WC predicts that Hg2Sn2SSeTe2 in R3m, No. 160 has a density of electronic states g(E) within roughly 0.2 eV on either side of the Fermi level of 0.209 states/eV per atom.
WC gives the strontium zinc tin silicide SrZn2SnSi in I4mm, No. 107 a density of electronic states g(E) within roughly 0.2 eV on either side of the Fermi level of 0.241 states/eV per atom.
HSE predicts that Zr2GeC in P6_3/mmc, No. 194 (using the Zr2PbC cell parameters) has a density of electronic states g(E) within roughly 0.2 eV on either side of the Fermi level of 0.335 states/eV per atom.
GGA-PBEsol gives LiPdP in F-43m (on the lattice of CuPdP) a density of electronic states g(E) within roughly 0.2 eV on either side of the Fermi level of 0.501 states/eV per atom, an average electron speed at the Fermi level of 7.395 10⁵ m/s, a ħω_p (directional average) of 7.337 eV and a direction-averaged ρλ of 7.146 10⁻¹⁶ Ω m².